Q: What does r²SCAN give for a (110)-oriented KCo₃Ru₄O₁₂ surface (Im3̄, #204)?
A: The surface energy is 1.4 J/m².

Task: estimate the r²SCAN result for the (010) surface of MnBSi (P21/m) (4.3 Å film) (remark: doubtful).
Answer: surface energy 2.1 J/m²

Task: estimate the r²SCAN result for the (101) surface of Ti2Mo2Ru (I4/mmm) (ending in Ti over Mo).
Answer: surface energy 3.2 J/m²

Task: estimate the r²SCAN+rVV10 result for a (100)-oriented Cu₂ScTe₃ surface (C2/m, #12).
Answer: surface energy 0.4 J/m²

Task: estimate the r²SCAN+U result for a (101)-oriented K₂FeP₂O₇ surface (P4̄2₁m, #113) (outermost layer a half-occupied layer of O, subsurface K, a half-occupied layer of O and PO).
Answer: surface energy 0.5 J/m²

Q: What does r²SCAN give for a (010)-oriented YGe₂NbO₆ surface (Amm2, #38) (thickness t = 9.3 Å)?
A: The surface energy is 0.6 J/m².

Task: estimate the HSE06 result for the (010) surface of KHg2AlS4 (I222) (11.2 Å film).
Answer: surface energy 0.1 J/m²

Task: estimate the r²SCAN result for a (101̄0)-oriented Ti₆CoSe₂ surface (P6̄2m, #189) (thickness t = 5.9 Å).
Answer: surface energy 1.4 J/m²

Q: What does r²SCAN+SOC give for a (100)-oriented Nb₂Se surface (C2/m, #12) (thickness t = 20.8 Å) (remark: doubtful: it includes the strain energy of another functional's geometry)?
A: The surface energy is 1.0 J/m².

Q: What does r²SCAN+rVV10 give for a (010)-oriented NbICl₃ surface (Immm, #71)?
A: The surface energy is 0.1 J/m².

Task: estimate the r²SCAN result for the (111) surface of Heusler Co2MnGa (Fm-3m) (ending in half a plane of Mn over Co).
Answer: surface energy 2.4 J/m²

Task: estimate the r²SCAN result for the (112) surface of D022 VPt3 (I4/mmm).
Answer: surface energy 1.9 J/m²

Task: estimate the r²SCAN result for a (031)-oriented Cs₁₂Ag₅BiAuTa₅Te₂₀Se₄ surface (F222, #22) (remark: perhaps lowered by a distortion).
Answer: surface energy 0.1 J/m²

Task: estimate the r²SCAN result for the (10-17) surface of AgGa3 (R-3m).
Answer: surface energy 0.6 J/m²

Task: estimate the r²SCAN+rVV10 result for a (111)-oriented RaNbO₃ surface (Pm3̄m, #221).
Answer: surface energy 1.7 J/m²

Task: estimate the PBEsol result for a (101̄1)-oriented Au₃In₃Sb surface (R3̄, #148) (thickness t = 13.2 Å).
Answer: surface energy 0.6 J/m²

Q: What does r²SCAN+rVV10 give for a (001)-oriented Ca₂Sb₂S₅ surface (P2₁/c, #14) (outermost layer Sb, subsurface S, Sb and S)?
A: The surface energy is 0.5 J/m².

Task: estimate the r²SCAN+rVV10 result for the (101) surface of TeI3Cl (Pmn21).
Answer: surface energy 0.1 J/m²

Task: estimate the r²SCAN result for the (100) surface of PbGa26N27 (Fm-3m).
Answer: surface energy 0.7 J/m²

Q: What does r²SCAN give for a (301̄) slab of germanium dioxide (GeO₂) (P2₁/c, #14)?
A: The surface energy is 1.5 J/m².

Task: estimate the r²SCAN result for a (112̄2)-oriented ScRh₆Ge₄ surface (P6̄m2, #187).
Answer: surface energy 1.8 J/m²

Task: estimate the r²SCAN result for the (110) surface of AgInO(SO4) (C2/c) (ending in O over AgOS).
Answer: surface energy 0.5 J/m²

Task: estimate the r²SCAN result for a (010) slab of silver(III) oxide (Ag₂O₃) (Fdd2, #43) (outermost layer O, subsurface Ag).
Answer: surface energy 1.2 J/m²

Task: estimate the r²SCAN result for a (101̄) slab of sodium beryllate (Na₂BeO₂) (C2/m, #12).
Answer: surface energy 0.4 J/m²

Q: What does r²SCAN give for a (101) slab of Na₅(CN₂)₂(N₃) (I4/mmm, #139) (remark: may be polar)?
A: The surface energy is 0.7 J/m².

Task: estimate the PBEsol result for a (111)-oriented Li₁₂MgZn₁₂In₄Ge₁₆ surface (I4̄3m, #217).
Answer: surface energy 0.6 J/m²

Task: estimate the r²SCAN+rVV10 result for the (110) surface of Mg2TlSn2As5 (P1).
Answer: surface energy 0.8 J/m²

Task: estimate the r²SCAN result for the (010) surface of Ba8IrPt2Au (Cmmm) (ending in Ba over Ba and Ba4IrPt2Au).
Answer: surface energy 0.4 J/m²

Task: estimate the r²SCAN+rVV10 result for a (100)-oriented Cs₄VS₄ surface (P4₂/nmc, #137).
Answer: surface energy 0.3 J/m²

Task: estimate the r²SCAN+rVV10 result for the (110) surface of Ga2SnTe (I-42d) (ending in Ga2SnTe over Ga2SnTe).
Answer: surface energy 0.6 J/m²

Task: estimate the r²SCAN result for a (001)-oriented Zr₂TcIn surface (P4/mmm, #123).
Answer: surface energy 1.4 J/m²

Q: What does r²SCAN+rVV10 give for a (010)-oriented AgPtAsS₂ surface (Cmc2₁, #36)?
A: The surface energy is 0.8 J/m².